Computed values

crystal	space group	theory	interband ε2 (0.5 eV)	interband ε2 (0.75 eV)	interband ε2 (1 eV)	interband ε2 (1.25 eV)	interband ε2 (1.5 eV)	interband ε2 (2 eV)
PrNiB4	I4/mmm	r2SCAN	50	35	22	25	24	16